Calculated properties

Pd(NO3)2 [P21/c], O vacancy, site 4e at 0.33 0.19 0.96 by DD-RSH-CAM -> trap level Et − Ev (0/1-) 4.76 eV, trap depth Ec − Et (0/1-) 1.24 eV
Hf2Ir6B [Fm-3m] by anisotropic Eliashberg theory in PBEsol -> superconducting critical temperature Tc (anisotropic Migdal–Eliashberg) 0.0 K
P63/mmc RhTe(10-10) on P-4m2 AlGaAs2(100) [zincblende (110)] by r²SCAN+rVV10 (remark: this method failed a lab check: work of separation) -> work of separation per unit area 1.19 J/m^2
Zr-Ir-Cu compound ZrIrCu [Cmcm] by SevenNet-0 (machine-learned potential) -> frequency of the lowest Γ-point optical mode (negative values denote imaginary frequencies) 48.97 cm^-1
zinc gold oxide (ZnAu2O4) [I4_1/a], electrons by r²SCAN + spin-orbit coupling (remark: The undoped crystal's own electrons and holes change the coefficient by 10 μV/K or more up to 10¹⁸ per cm³ at 900 K, and the second set's often at heavier doping and lower temperature too. Those values hang on the gap, and on giving electrons and holes the same relaxation time. r2SCAN usually makes a gap too narrow. HSE06 gives these bands a gap of 2.74 eV) -> S (300 K, doping 1e+18 cm⁻³) -710 μV/K, S (300 K, doping 1e+19 cm⁻³) -512 μV/K, S (300 K, doping 1e+20 cm⁻³) -316 μV/K, S (300 K, doping 1e+21 cm⁻³) -138 μV/K
cesium potassium tin antimonide (CsKSn2Sb2) [P3m1] by r²SCAN+rVV10 -> Sn–Sb nearest-neighbor distance 2.91 Å, K–Sb nearest-neighbor distance 3.53 Å, Cs–Sb nearest-neighbor distance 3.77 Å
Y4Mg3Ag10 [Cmce] by DFT-r2SCAN -> average QTAIM charge of Y 1.69 e, average QTAIM charge of Mg 1.49 e, average QTAIM charge of Ag -1.12 e
PbHf24Si7O64 [P-42m] by DFT-r2SCAN -> heat of formation -3.5 eV per atom
Pd-Pt-Cu compound Pd2Pt2Cu [Immm] by DFT-r2SCAN -> magnitude of CQ(Cu) 4.37 MHz, position of the highest-frequency peak in the copper NQR spectrum 2.44 MHz
vanadium aluminum carbide (V3AlC2) [P6_3/mmc] by linear response in r²SCAN -> λ 0.27
lanthanum beryllium chromium sulfide (La3BeCrS7) [P6_3] by DFT-r2SCAN -> constant-volume specific heat (Cv, 298 K) 0.382 J/(g K)
Ni-Cu compound Ni3Cu4 [R3m] by EAM (force field) -> C44 57.87 GPa, VRH Poisson's ratio 0.289